DFT results

| Crystal | Space group | Theory | Unit cell volume [Å³] | Number of formula units Z |
|---|---|---|---|---|
| monoclinic SnSSe | No. 11 | PET-OMat-S+D3(BJ) (machine-learned potential) | 146.1 | 2 |